| crystal | space group | method | result |
|---|---|---|---|
| Zr-Cu-Al compound ZrCu2Al2 | I4/mmm | DFT (r2SCAN) | unit cell volume 155.7 Å³; number of atoms in the cell 10 |
| Pd-Zn compound Pd7Zn | Fm-3m | DFT (r2SCAN) | volume of the unit cell (Z = 4) 470.7 Å³; volume per atom 14.71 Å³ |